{"formula": "Hf2Co3Zn", "sg": "R-3m", "xc": "r²SCAN", "interband ε2 (0.5 eV)": 66, "interband ε2 (0.75 eV)": 50, "interband ε2 (1 eV)": 37, "interband ε2 (1.25 eV)": 36, "interband ε2 (1.5 eV)": 30, "interband ε2 (2 eV)": 24}